Calculated properties

compound & space group & system & method & result \\
\hline
keutschite (AgCu2AsS4) & - & N_S, at the chemical potential limit most favorable to the defect & r2SCAN with HSE06 band edges & formation energy (EF = Eg/2) 3.07 eV \\
orthorhombic LaPdGaAl2 & No. 44 & - & r2SCAN meta-GGA & width of the photon-energy range with hyperbolic dispersion 0.00 eV; average interband ε₂ between 800 and 2500 nm 36 \\
tetragonal WPd12Ga3 & No. 123 & - & r2SCAN meta-GGA & L* (CIELAB colour) 83; colour parameter a* 3; b* value 0.00; C* (CIELAB color) 3 \\
CdGaAsS & R3m & F on S's site, in the growth that favours it most & r2SCAN with HSE06 band edges & formation energy (EF = Eg/2) 0.64 eV \\